Calculated properties

SnS$_2$O$_6$ [P$\bar{3}$m1, no. 164] by rev-vdW-DF2 => electron effective mass 1.56 electron masses
cinnabar-type HgSe, strained +1.2% in shear between [11$\bar{2}$0] and [1$\bar{1}$00] by HSE06+D3(BJ) => electron effective mass 0.47 electron masses; vs lab value: unstrained HgSe (zinc blende, F-43m): electron mass 0.03 m_e
SrCaNiWO6 [Pc] by r2SCAN+U => electron effective mass 6.10 electron masses
TlIO$_4$ [I4$_1$/a, no. 88] by r2SCAN meta-GGA => electron effective mass 0.86 electron masses
ZrSe$_2$ [P6$_3$mc, no. 186], nanosheet, 3-layer slab by TASK => electron effective mass 0.43 electron masses
C15H8F2O [Pmn21] by r2SCAN+rVV10 => electron effective mass 11.00 electron masses
CaGeS$_2$O$_8$ [R$\bar{3}$m, no. 166] by r2SCAN meta-GGA (remark: doubtful) => electron effective mass 0.96 electron masses
C$_4$H$_{12}$Cl$_9$NW$_3$ [P$\bar{3}$m1, no. 164] by r2SCAN+rVV10 => electron effective mass 4.60 electron masses
Ac$_3$PmCs$_4$S$_8$ [R$\bar{3}$m, no. 166] by r2SCAN+rVV10 => electron effective mass 0.61 electron masses
ZrCrCa$_2$O$_6$ [P2$_1$/c, no. 14] by r2SCAN+U => electron effective mass 13.00 electron masses
CaSbCl$_6$ [C2/m, no. 12] by r2SCAN+rVV10 => electron effective mass 6.80 electron masses
AlGaZnTe$_4$ [I$\bar{4}$, no. 82] by r2SCAN+rVV10 => electron effective mass 0.41 electron masses
Li$_2$KCsTe$_2$ [P4mm, no. 99] by TASK => electron effective mass 0.61 electron masses
Cs2GeCl2I2 [I4/mmm] by TASK => electron effective mass 0.30 electron masses
AlGa$_2$ScN$_4$ [P$\bar{4}$m2, no. 115] by DFT-LDA => electron effective mass 0.30 electron masses
TmCe$_2$Rb$_3$S$_6$ [C2/m, no. 12] by r2SCAN+rVV10 => electron effective mass 0.93 electron masses
MgKCl$_2$F [P4/mmm, no. 123] by r2SCAN meta-GGA => electron effective mass 0.42 electron masses
RaNa$_3$As$_2$ [Immm, no. 71] by r2SCAN+rVV10 => electron effective mass 0.36 electron masses
Ti$_2$CaBaN$_4$ [P4mm, no. 99] by r2SCAN meta-GGA => electron effective mass 0.33 electron masses
HgCd$_2$MgSe$_4$ [I$\bar{4}$2m, no. 121] by DFT-LDA => electron effective mass 0.06 electron masses
CdHgSe$_2$ [I$\bar{4}$2d, no. 122] by r2SCAN+rVV10 => electron effective mass 0.03 electron masses
CsBeVTe3 [P21/m] by r2SCAN+rVV10 => electron effective mass 3.70 electron masses
LuKS$_2$ [P6$_3$/mmc, no. 194] by TASK => electron effective mass 0.55 electron masses
C$_{24}$H$_{30}$N$_2$O$_6$ [P1, no. 1] by r2SCAN+rVV10 => electron effective mass 7.90 electron masses
HfZrPtSe6 [Cm] by r2SCAN+rVV10 (remark: doubtful) => electron effective mass 1.15 electron masses
GaCuFrF$_6$ [Imma, no. 74] by r2SCAN meta-GGA => electron effective mass 12.00 electron masses
Ni$_2$CdRb$_3$F$_9$ [P$\bar{3}$m1, no. 164] by r2SCAN+U => electron effective mass 2.90 electron masses
SrRbCsSe$_2$O$_8$ [R3m, no. 160] by WC => electron effective mass 0.53 electron masses
GaIn$_2$NaCl$_4$ [P2/m, no. 10] by r2SCAN meta-GGA => electron effective mass 0.39 electron masses
C18H42N4O4 [P-1] by r2SCAN+rVV10 => electron effective mass 2.90 electron masses
C$_8$H$_5$NO [P2$_1$/c, no. 14] by r2SCAN+rVV10 => electron effective mass 5.10 electron masses
PdK$_2$H$_3$Cl [Amm2, no. 38] by r2SCAN meta-GGA => electron effective mass 0.80 electron masses